Computed values

orthorhombic BaCu2S2 | the study of doping limits (r²SCAN, against HSE06's band edges) | CBM energy minus n-type Fermi-level pinning energy: 1.586 eV | p-type doping limit above the VBM: -0.56 eV
lithium manganese plutonium oxide LiMnPu2O8 (Cmmm) | r²SCAN+U | 2p orbital population per O atom (occupied states): 4.6 | barycentre of the filled part of the O 2p band referenced to the valence band edge Ev: -2.90 eV